Simulation summary

1. ZrPO4 in Cm, monoclinic, 300 K: DFT (r2SCAN) κ_lat (a axis) 5.8 W m⁻¹ K⁻¹, lattice contribution to the b-axis thermal conductivity 7.8 W m⁻¹ K⁻¹, lattice part of the thermal conductivity along c 4.6 W m⁻¹ K⁻¹
2. C6H8ClN3O2 in P2_1/c, monoclinic: r²SCAN+rVV10 main component Vzz of the EFG tensor at Cl 33.5 ×10²¹ V/m², asymmetry parameter of the electric field gradient at Cl 0.04, magnitude of the Cl quadrupole coupling constant 66.2 MHz, highest Cl NQR frequency 33.1 MHz
3. Ti4Zn2CN in P-3m1, trigonal: DFT (r2SCAN) cell volume per atom 13.3 Å^3/atom
4. PbEuTe2 in P4/mmm: r²SCAN+rVV10 cell volume per atom 34.6 Å^3/atom